Calculated properties

Task: estimate the DFT (r2SCAN) result for barium nickel carbide (BaNiC) (No. 143).
Answer: cell volume (54 atoms) 1268 Å³

Task: estimate the optPBE-vdW result for strontium yttrium gold oxide (Sr2YAuO6) (No. 225).
Answer: cell volume (Z = 4) 580.7 Å³ and volume per atom 14.52 Å³

Q: What does DFT (r2SCAN) give for potassium gallium silicide (KGaSi) (No. 194)?
A: The cell volume (6 atoms) is 162.1 Å³ and the volume per atom is 27.01 Å³.

Q: What does r2SCAN+SOC give for mercury zinc selenide (HgZn6Se7) (No. 160)?
A: The cell volume (hexagonal axes) is 990.4 Å³ and the number of formula units Z is 3.

Q: What does DFT (PBE) give for hexagonal Lu2O3?
A: The cell volume is 63.41 Å³ and the number of atoms in the cell is 5.

Task: estimate the BEEF-vdW result for intermetallic NbIrCo (No. 194).
Answer: cell volume (Z = 2) 85.00 Å³

Q: What does DFT (r2SCAN) give for B2 RhAl?
A: The cell volume is 26.38 Å³, the number of atoms in the cell is 2 and the volume per atom is 13.19 Å³.

Task: estimate the HSE03+SOC result for Al4NSb3 (No. 121).
Answer: cell volume 364.8 Å³, number of formula units Z 2 and volume per atom 22.80 Å³

Task: estimate the DFT (r2SCAN) result for zirconium tungsten titanium silicide (ZrWTi2Si4) (No. 119).
Answer: cell volume 270.3 Å³ and number of atoms in the cell 16

Q: What does DFT (PBEsol) give for Rb2KTaNb2O9 (No. 156)?
A: The cell volume is 196.7 Å³ and the number of formula units Z is 1.

Task: estimate the DFT (r2SCAN) result for intermetallic ZrIrPdZn (No. 216).
Answer: cell volume (Z = 4) 256.0 Å³

Q: What does rev-vdW-DF2 give for Cr2GeC MAX phase?
A: The cell volume is 88.88 Å³ and the number of formula units Z is 2.